orthorhombic YAlO3(001)/tetragonal IrO2(100) junction
functional: r²SCAN+rVV10
remark: an idealized interface; this method failed its lab check
inverse areal capacitance of the interface with ions held fixed: 1.4 m²/F
excess equivalent oxide thickness Δt_eq at fixed ionic positions: 0.5 Å

cubic BaF2(110)/hexagonal Ru(10-10) junction
functional: r²SCAN+rVV10
remark: an idealized interface; this method failed its lab check
inverse areal capacitance of the interface with ions held fixed: -0.5 m²/F
excess equivalent oxide thickness Δt_eq at fixed ionic positions: -0.2 Å